Calculated properties

* hexagonal diamond Si, substitutional manganese, substituted fraction x = 1/72: vdW-DF-C09 net magnetic moment of the simulation cell (spin only) 3.013 Bohr magnetons, highest spin magnetic moment among all atomic sites 3.140 Bohr magnetons
* Cu2NiSiO5 in C2/m, neutral Ni interstitial, 36-atom cell: r²SCAN net magnetic moment of the simulation cell (spin only) 15.96 Bohr magnetons, highest spin magnetic moment among all atomic sites 1.693 Bohr magnetons
* LiCu₂TaSe₄ in P-42m, #111, arsenic atom occupying a selenium lattice site, substituted fraction x = 1/16: LDA net magnetic moment of the simulation cell (spin only) 0.931 Bohr magnetons, highest spin magnetic moment among all atomic sites 0.300 Bohr magnetons
* orthorhombic V₂O₅ in Pmmn, #59, tellurium atom occupying a vanadium lattice site, substituted fraction x = 1/8: r²SCAN net magnetic moment of the simulation cell (spin only) 1 Bohr magnetons
* Sn4Si4C5Ge3 in P1, Fe substituting for Si (site 2 of 4), 1 in 8: GGA-PBEsol (remark: doubtful) net magnetic moment of the simulation cell (spin only) 1.469 Bohr magnetons
* In₄Sn₃O₁₂ in P1, #1, mercury atom occupying an indium lattice site (site 3 of 4), substituted fraction x = 1/8: rev-vdW-DF2 net magnetic moment of the simulation cell (spin only) 0.999 Bohr magnetons, highest spin magnetic moment among all atomic sites 0.222 Bohr magnetons
* YVO₄ in I4₁/amd, #141, bromine atom occupying an oxygen lattice site, substituted fraction x = 1/24: GGA-PBEsol net magnetic moment of the simulation cell (spin only) 1 Bohr magnetons
* Mg₂CrCo₃S₈ in R-3m, #166, neutral chromium on the cobalt site, 28-atom supercell: r2SCAN+rVV10 (remark: not the ground state) net magnetic moment of the simulation cell (spin only) 9 Bohr magnetons, highest spin magnetic moment among all atomic sites 2.824 Bohr magnetons
* NiPbF6 in R-3, Bi substituting for Pb, 1 in 4: r²SCAN net magnetic moment of the simulation cell (spin only) 9 Bohr magnetons, highest spin magnetic moment among all atomic sites 1.867 Bohr magnetons
* zinc-blende GaN, chromium atom occupying a gallium lattice site, with 12.5% chromium: GGA-PBEsol net magnetic moment of the simulation cell (spin only) 2.984 Bohr magnetons, highest spin magnetic moment among all atomic sites 2.312 Bohr magnetons
* Cs₂MnF₅ in P4/mmm, #123, zinc atom occupying a manganese lattice site, substituted fraction x = 1/4: r²SCAN (remark: not the ground state) net magnetic moment of the simulation cell (spin only) 11 Bohr magnetons, highest spin magnetic moment among all atomic sites 3.292 Bohr magnetons
* 2H-SnS₂, lithium atom occupying a tin lattice site, with 16.7% lithium: PBEsol+SOC (remark: doubtful: the moment doesn't fit the electron count, so bands are partly filled on this k-mesh) net magnetic moment of the simulation cell (spin only) 2.656 Bohr magnetons, highest spin magnetic moment among all atomic sites 0.260 Bohr magnetons, largest orbital moment magnitude on any atom 0.007 Bohr magnetons
* YSeF in P2₁/m, #11, phosphorus atom occupying a selenium lattice site (site 1 of 4), with 6.25% phosphorus: GAM net magnetic moment of the simulation cell (spin only) 1.001 Bohr magnetons, highest spin magnetic moment among all atomic sites 0.325 Bohr magnetons